Calculated properties

- Bi2(SO4)(TeO3)2 (C2/c): DFT (r2SCAN) phonon entropy at 50 K 51 J/(mol K), phonon entropy at 100 K 132 J/(mol K), phonon entropy at 200 K 266 J/(mol K), phonon entropy at 298 K 368 J/(mol K), phonon entropy at 600 K 586 J/(mol K), phonon entropy at 1000 K 766 J/(mol K)
- Ca11(CN2)2N6 (P42/mnm, tetragonal): DFT (r2SCAN) phonon entropy at 50 K 28 J/(mol K), phonon entropy at 100 K 122 J/(mol K), phonon entropy at 200 K 331 J/(mol K), phonon entropy at 298 K 501 J/(mol K), phonon entropy at 600 K 849 J/(mol K), phonon entropy at 1000 K 1125 J/(mol K)
- Sr10(PO4)6S (P-3, trigonal): DFT (r2SCAN) phonon entropy at 50 K 82 J/(mol K), phonon entropy at 100 K 271 J/(mol K), phonon entropy at 200 K 615 J/(mol K), phonon entropy at 298 K 882 J/(mol K), phonon entropy at 600 K 1460 J/(mol K), phonon entropy at 1000 K 1943 J/(mol K)
- Ag3Zr2F14 (silver zirconium fluoride) (P-1, triclinic): DFT (r2SCAN) phonon entropy at 50 K 65 J/(mol K), phonon entropy at 100 K 180 J/(mol K), phonon entropy at 200 K 384 J/(mol K), phonon entropy at 298 K 538 J/(mol K), phonon entropy at 600 K 842 J/(mol K), phonon entropy at 1000 K 1077 J/(mol K)
- NaNd(SO4)2 (P-1, triclinic): DFT (r2SCAN) phonon entropy at 50 K 19 J/(mol K), phonon entropy at 100 K 68 J/(mol K), phonon entropy at 200 K 158 J/(mol K), phonon entropy at 298 K 230 J/(mol K), phonon entropy at 600 K 391 J/(mol K), phonon entropy at 1000 K 529 J/(mol K)
- Ca3As4 (calcium arsenide) (Fdd2, orthorhombic): r2SCAN+rVV10 phonon entropy at 50 K 25.9 J/(mol K), phonon entropy at 100 K 85.4 J/(mol K), phonon entropy at 200 K 182.7 J/(mol K), phonon entropy at 298 K 247.1 J/(mol K), phonon entropy at 600 K 366.1 J/(mol K), phonon entropy at 1000 K 455.0 J/(mol K)
- YMgRh4In2 (P4/mmm): DFT (r2SCAN) phonon entropy at 50 K 24.0 J/(mol K), phonon entropy at 100 K 89.6 J/(mol K), phonon entropy at 200 K 199.2 J/(mol K), phonon entropy at 298 K 272.8 J/(mol K), phonon entropy at 600 K 408.8 J/(mol K), phonon entropy at 1000 K 509.6 J/(mol K)
- Y2PdO4 (yttrium palladium oxide) (Pbca, orthorhombic): DFT (r2SCAN) phonon entropy at 50 K 9.1 J/(mol K), phonon entropy at 100 K 35.7 J/(mol K), phonon entropy at 200 K 95.2 J/(mol K), phonon entropy at 298 K 145.6 J/(mol K), phonon entropy at 600 K 253.4 J/(mol K), phonon entropy at 1000 K 339.5 J/(mol K)
- baria (BaO) (P63/mmc, hexagonal): DFT (r2SCAN) phonon entropy at 50 K 8.8 J/(mol K), phonon entropy at 100 K 25.6 J/(mol K), phonon entropy at 200 K 52.2 J/(mol K), phonon entropy at 298 K 70.4 J/(mol K), phonon entropy at 600 K 104.0 J/(mol K), phonon entropy at 1000 K 129.2 J/(mol K) [expt.: BaO (Fm-3m): standard entropy 70.42 J/(mol K) (298 K)]
- Tl2CdBr4 (thallium cadmium bromide) (Pbam, orthorhombic): r2SCAN+rVV10 phonon entropy at 50 K 98.7 J/(mol K), phonon entropy at 100 K 193.9 J/(mol K), phonon entropy at 200 K 307.3 J/(mol K), phonon entropy at 298 K 375.2 J/(mol K), phonon entropy at 600 K 496.3 J/(mol K), phonon entropy at 1000 K 585.9 J/(mol K)
- chalcopyrite MgSnP2: DFT (r2SCAN) phonon entropy at 50 K 11.6 J/(mol K), phonon entropy at 100 K 34.4 J/(mol K), phonon entropy at 200 K 78.0 J/(mol K), phonon entropy at 298 K 111.2 J/(mol K), phonon entropy at 600 K 176.4 J/(mol K), phonon entropy at 1000 K 226.4 J/(mol K)
- Sr2CuO2Cl (R-3m, rhombohedral): DFT (r2SCAN) phonon entropy at 50 K 21.6 J/(mol K), phonon entropy at 100 K 64.8 J/(mol K), phonon entropy at 200 K 133.8 J/(mol K), phonon entropy at 298 K 183.6 J/(mol K), phonon entropy at 600 K 280.8 J/(mol K), phonon entropy at 1000 K 355.2 J/(mol K)
- MgTiNi2Sb2 (I-42d): DFT (r2SCAN) phonon entropy at 50 K 10.8 J/(mol K), phonon entropy at 100 K 47.4 J/(mol K), phonon entropy at 200 K 121.2 J/(mol K), phonon entropy at 298 K 174.0 J/(mol K), phonon entropy at 600 K 274.8 J/(mol K), phonon entropy at 1000 K 349.8 J/(mol K)
- CuZnGaSe3 (Cm): DFT (r2SCAN) phonon entropy at 50 K 29.4 J/(mol K), phonon entropy at 100 K 81.0 J/(mol K), phonon entropy at 200 K 163.2 J/(mol K), phonon entropy at 298 K 217.8 J/(mol K), phonon entropy at 600 K 319.8 J/(mol K), phonon entropy at 1000 K 395.4 J/(mol K)
- ordered NiGe0.5Si0.5 (Pmc21, orthorhombic): DFT (r2SCAN) phonon entropy at 50 K 2.8 J/(mol K), phonon entropy at 100 K 13.2 J/(mol K), phonon entropy at 200 K 36.0 J/(mol K), phonon entropy at 298 K 53.0 J/(mol K), phonon entropy at 600 K 86.0 J/(mol K), phonon entropy at 1000 K 111.2 J/(mol K)
- Y3CuGeSe7 (P63, hexagonal): DFT (r2SCAN) phonon entropy at 50 K 58 J/(mol K), phonon entropy at 100 K 169 J/(mol K), phonon entropy at 200 K 337 J/(mol K), phonon entropy at 298 K 449 J/(mol K), phonon entropy at 600 K 653 J/(mol K), phonon entropy at 1000 K 804 J/(mol K)
- cadmium monoxide (CdO) (P3m1, trigonal): DFT (r2SCAN) phonon entropy at 50 K 9.8 J/(mol K), phonon entropy at 100 K 22.6 J/(mol K), phonon entropy at 200 K 43.0 J/(mol K), phonon entropy at 298 K 59.0 J/(mol K), phonon entropy at 600 K 90.8 J/(mol K), phonon entropy at 1000 K 115.6 J/(mol K) [expt.: CdO (monteponite, Fm-3m): standard entropy 54.8 J/(mol K) (298.15 K)]
- SbAsSe3 (Pnma): r2SCAN+rVV10 phonon entropy at 50 K 36.5 J/(mol K), phonon entropy at 100 K 89.5 J/(mol K), phonon entropy at 200 K 164.0 J/(mol K), phonon entropy at 298 K 211.5 J/(mol K), phonon entropy at 600 K 297.0 J/(mol K), phonon entropy at 1000 K 360.5 J/(mol K)
- Hf2NiRuSb2 (hafnium nickel ruthenium antimonide) (I-42d, tetragonal): DFT (r2SCAN) phonon entropy at 50 K 17.4 J/(mol K), phonon entropy at 100 K 65.4 J/(mol K), phonon entropy at 200 K 147.6 J/(mol K), phonon entropy at 298 K 202.8 J/(mol K), phonon entropy at 600 K 304.2 J/(mol K), phonon entropy at 1000 K 379.8 J/(mol K)
- AgZnPdF6 (silver zinc palladium fluoride) (C2/c, monoclinic): DFT (r2SCAN) phonon entropy at 50 K 31.5 J/(mol K), phonon entropy at 100 K 86.4 J/(mol K), phonon entropy at 200 K 185.4 J/(mol K), phonon entropy at 298 K 260.1 J/(mol K), phonon entropy at 600 K 405.9 J/(mol K), phonon entropy at 1000 K 518.4 J/(mol K)
- α-uranium tetrafluoride oxide (UOF4): DFT (r2SCAN) phonon entropy at 50 K 30.0 J/(mol K), phonon entropy at 100 K 69.0 J/(mol K), phonon entropy at 200 K 133.8 J/(mol K), phonon entropy at 298 K 180.6 J/(mol K), phonon entropy at 600 K 274.8 J/(mol K), phonon entropy at 1000 K 348.6 J/(mol K)
- Rb2Te5 (rubidium telluride) (C2/m, monoclinic): r2SCAN+rVV10 phonon entropy at 50 K 88.9 J/(mol K), phonon entropy at 100 K 184.8 J/(mol K), phonon entropy at 200 K 297.5 J/(mol K), phonon entropy at 298 K 366.1 J/(mol K), phonon entropy at 600 K 487.2 J/(mol K), phonon entropy at 1000 K 576.1 J/(mol K)
- Cs3Na2SnP3 (cesium sodium tin phosphide) (Cmce, orthorhombic): r2SCAN+rVV10 phonon entropy at 50 K 67.5 J/(mol K), phonon entropy at 100 K 155.7 J/(mol K), phonon entropy at 200 K 283.5 J/(mol K), phonon entropy at 298 K 366.3 J/(mol K), phonon entropy at 600 K 519.3 J/(mol K), phonon entropy at 1000 K 633.6 J/(mol K)
- SiNF (Pmn21, orthorhombic): r2SCAN+rVV10 phonon entropy at 50 K 2.1 J/(mol K), phonon entropy at 100 K 9.0 J/(mol K), phonon entropy at 200 K 25.8 J/(mol K), phonon entropy at 298 K 41.4 J/(mol K), phonon entropy at 600 K 79.8 J/(mol K), phonon entropy at 1000 K 114.0 J/(mol K)
- Ba3MgRu2O9 (P-3m1): DFT (r2SCAN) phonon entropy at 50 K 20 J/(mol K), phonon entropy at 100 K 81 J/(mol K), phonon entropy at 200 K 213 J/(mol K), phonon entropy at 298 K 322 J/(mol K), phonon entropy at 600 K 555 J/(mol K), phonon entropy at 1000 K 738 J/(mol K)
- Sn4As3 (tin arsenide) (R-3m, rhombohedral): r2SCAN+rVV10 phonon entropy at 50 K 49.0 J/(mol K), phonon entropy at 100 K 128.8 J/(mol K), phonon entropy at 200 K 236.6 J/(mol K), phonon entropy at 298 K 303.8 J/(mol K), phonon entropy at 600 K 424.2 J/(mol K), phonon entropy at 1000 K 513.1 J/(mol K)
- dihafnium sulfide (Hf2S) (P63/mmc, hexagonal): DFT (r2SCAN) phonon entropy at 50 K 9.3 J/(mol K), phonon entropy at 100 K 32.4 J/(mol K), phonon entropy at 200 K 71.1 J/(mol K), phonon entropy at 298 K 97.8 J/(mol K), phonon entropy at 600 K 147.9 J/(mol K), phonon entropy at 1000 K 185.7 J/(mol K)
- AlTa2O6 (aluminum tantalum oxide) (P42/mnm, tetragonal): DFT (r2SCAN) phonon entropy at 50 K 8.1 J/(mol K), phonon entropy at 100 K 32.4 J/(mol K), phonon entropy at 200 K 93.6 J/(mol K), phonon entropy at 298 K 150.3 J/(mol K), phonon entropy at 600 K 281.7 J/(mol K), phonon entropy at 1000 K 389.7 J/(mol K)
- V2SiO4 (Pnma, orthorhombic): r2SCAN+U phonon entropy at 50 K 3.5 J/(mol K), phonon entropy at 100 K 18.2 J/(mol K), phonon entropy at 200 K 62.3 J/(mol K), phonon entropy at 298 K 104.3 J/(mol K), phonon entropy at 600 K 203.0 J/(mol K), phonon entropy at 1000 K 285.6 J/(mol K)
- LiCu2AsS4 (I-42m): DFT (r2SCAN) phonon entropy at 50 K 24.8 J/(mol K), phonon entropy at 100 K 75.2 J/(mol K), phonon entropy at 200 K 165.6 J/(mol K), phonon entropy at 298 K 233.6 J/(mol K), phonon entropy at 600 K 364.8 J/(mol K), phonon entropy at 1000 K 464.8 J/(mol K)
- Sc6ReO12 (scandium rhenium oxide) (R-3, rhombohedral): DFT (r2SCAN) phonon entropy at 50 K 13 J/(mol K), phonon entropy at 100 K 65 J/(mol K), phonon entropy at 200 K 203 J/(mol K), phonon entropy at 298 K 331 J/(mol K), phonon entropy at 600 K 614 J/(mol K), phonon entropy at 1000 K 844 J/(mol K)
- CuHg2GaTe4 (I-42m): r2SCAN+rVV10 phonon entropy at 50 K 84.8 J/(mol K), phonon entropy at 100 K 176.8 J/(mol K), phonon entropy at 200 K 298.4 J/(mol K), phonon entropy at 298 K 374.4 J/(mol K), phonon entropy at 600 K 512.0 J/(mol K), phonon entropy at 1000 K 613.6 J/(mol K)